First-principles data

InCuPr (space group P$\bar{6}$2m, hexagonal); r2SCAN+rVV10 (remark: 4f moments left out); net moment: 0.00 μB per formula unit
spinel In$_5$CuS$_8$; HSEsol; total magnetic moment: 0.00 μB/formula unit